formula	space group	theory	result
Au3CuY3	Imm2	r2SCAN meta-GGA	Fermi-level DOS projected onto Y 4d orbitals (per eV per Y atom) 0.90; Fermi-level DOS projected onto Cu 3d orbitals (per eV per Cu atom) 0.058; Fermi-level DOS projected onto Au 5d orbitals (per eV per Au atom) 0.046
Tc2NiKO8	C2/m	r2SCAN+U	Fermi-level DOS projected onto Ni 3d orbitals (per eV per Ni atom) 0.33; Fermi-level DOS projected onto Tc 4d orbitals (per eV per Tc atom) 0.74; Fermi-level DOS projected onto O 2p orbitals (per eV per O atom) 0.17
ZnEuGe	P63/mmc	r2SCAN meta-GGA	Fermi-level DOS projected onto Eu 5d orbitals (per eV per Eu atom) 0.40; Fermi-level DOS projected onto Eu 4f orbitals (per eV per Eu atom) 0.90; Fermi-level DOS projected onto Zn 3d orbitals (per eV per Zn atom) 0.007; Fermi-level DOS projected onto Ge 4s orbitals (per eV per Ge atom) 0.005; Fermi-level DOS projected onto Ge 4p orbitals (per eV per Ge atom) 0.17
Mg2Pd5Zn	Pbam	r2SCAN meta-GGA	Fermi-level DOS projected onto Pd 4d orbitals (per eV per Pd atom) 0.16; Fermi-level DOS projected onto Zn 3d orbitals (per eV per Zn atom) 0.005
AuNi4S8	F-43m	r2SCAN meta-GGA	Fermi-level DOS projected onto Ni 3d orbitals (per eV per Ni atom) 0.60; Fermi-level DOS projected onto Au 5d orbitals (per eV per Au atom) 0.13; Fermi-level DOS projected onto S 3p orbitals (per eV per S atom) 0.38
IrAcSbO	P4/nmm	r2SCAN meta-GGA	Fermi-level DOS projected onto Ac 6d orbitals (per eV per Ac atom) 0.18; Fermi-level DOS projected onto Ac 5f orbitals (per eV per Ac atom) 0.088; Fermi-level DOS projected onto Ir 5d orbitals (per eV per Ir atom) 0.42; Fermi-level DOS projected onto Sb 5s orbitals (per eV per Sb atom) 0.010; Fermi-level DOS projected onto Sb 5p orbitals (per eV per Sb atom) 0.37; Fermi-level DOS projected onto O 2p orbitals (per eV per O atom) 0.043
Zn2Al5	C2/c	r2SCAN meta-GGA	Fermi-level DOS projected onto Zn 3d orbitals (per eV per Zn atom) 0.015; Fermi-level DOS projected onto Al 3p orbitals (per eV per Al atom) 0.28
Pd3Sr3Si2	Pnma	r2SCAN meta-GGA	Fermi-level DOS projected onto Sr 4d orbitals (per eV per Sr atom) 0.38; Fermi-level DOS projected onto Pd 4d orbitals (per eV per Pd atom) 0.15; Fermi-level DOS projected onto Si 3p orbitals (per eV per Si atom) 0.44
In4Ag2Cu	C2/m	r2SCAN meta-GGA	Fermi-level DOS projected onto Cu 3d orbitals (per eV per Cu atom) 0.076; Fermi-level DOS projected onto Ag 4d orbitals (per eV per Ag atom) 0.053; Fermi-level DOS projected onto In 5s orbitals (per eV per In atom) 0.11; Fermi-level DOS projected onto In 5p orbitals (per eV per In atom) 0.41
Sc4SrS6	Cmcm	r2SCAN meta-GGA	Fermi-level DOS projected onto Sr 4d orbitals (per eV per Sr atom) 0.075; Fermi-level DOS projected onto Sc 3d orbitals (per eV per Sc atom) 0.91; Fermi-level DOS projected onto S 3p orbitals (per eV per S atom) 0.063
Pd5PtSe12	C2/m	r2SCAN+rVV10	Fermi-level DOS projected onto Pd 4d orbitals (per eV per Pd atom) 0.26; Fermi-level DOS projected onto Pt 5d orbitals (per eV per Pt atom) 0.13; Fermi-level DOS projected onto Se 4p orbitals (per eV per Se atom) 0.29
BaNiGa6	P4/mmm	r2SCAN meta-GGA	Fermi-level DOS projected onto Ba 5d orbitals (per eV per Ba atom) 0.30; Fermi-level DOS projected onto Ni 3d orbitals (per eV per Ni atom) 0.26; Fermi-level DOS projected onto Ga 4s orbitals (per eV per Ga atom) 0.030; Fermi-level DOS projected onto Ga 4p orbitals (per eV per Ga atom) 0.21